Computed values

crystal; symmetry; theory; result
Co3RhP8; P1; DFT (r2SCAN); "cell volume 162.1 Å³; number of formula units Z 1"
intermetallic PdSn; Pm-3m; DFT-PBEsol; "unit cell volume 36.36 Å³; number of formula units Z 1"
Ti4O5 (titanium oxide); I4/m; CHGNet 0.3.0 (machine-learned potential); unit cell volume (Z = 2) 185.7 Å³
tetragonal perovskite RbTaO3; -; r²SCAN+D3(BJ)-ATM; "unit-cell volume 65.90 Å³; number of formula units Z 1; volume per atom 13.18 Å³"
Zr2N2ICl; R3m; r²SCAN+rVV10; "cell volume V (hexagonal axes, 18 atoms) 344.9 Å³; volume per atom 19.16 Å³"
Nb2FeCo; Cm; DFT (r2SCAN); "unit-cell volume 695.5 Å³; number of atoms in the cell 48"
intermetallic CaIrAl3; I4mm; PET-OMat-S (machine-learned potential); "volume of the unit cell 198.8 Å³; number of atoms in the cell 10"
h-TiAl2; -; SevenNet-l3i5 (machine-learned potential); volume of the unit cell (12 atoms) 191.4 Å³
LaFeCoP2 (lanthanum iron cobalt phosphide); I-4m2; DFT (r2SCAN); "unit cell volume (Z = 2) 158.2 Å³; volume per atom 15.82 Å³"
TlV2NSe2; P4/mmm; DFT (r2SCAN); "unit-cell volume 116.0 Å³; number of formula units Z 1; volume per atom 19.33 Å³"
RbCrCl3 (rubidium chromium chloride); P4/mbm; r²SCAN+U+rVV10; unit cell volume (10 atoms) 248.2 Å³
HfSnS3Se; P3m1; PET-OMat-S+D3(BJ) (machine-learned potential); conventional cell volume (Z = 1) 137.8 Å³